DFT results

r²SCAN+rVV10 run on C₁₆H₁₂O₂ (No. 4) finished: electron effective mass = 15.00 m_e
PBEsol run on B3 BeTe, +1.2% strain applied along the [110] axis finished: electron effective mass = 0.34 m_e
r²SCAN+rVV10 run on Mg3In2Se6 (R3) finished: electron effective mass = 0.21 m_e
r²SCAN+rVV10 run on AgAl₅Te₈ (No. 5) finished: electron effective mass = 0.25 m_e
HSE06 run on cubic Ba₂BiO₆Ta (No. 225), under 5 GPa finished: electron effective mass = 0.76 m_e
r²SCAN+rVV10 run on BaCe₂CuSe₅ (No. 140) finished: electron effective mass = 13.00 m_e
r²SCAN run on AlMo₄S₈ (No. 160) finished: electron effective mass = 11.00 m_e
r²SCAN run on BiHMgSr (No. 129) finished: electron effective mass = 0.35 m_e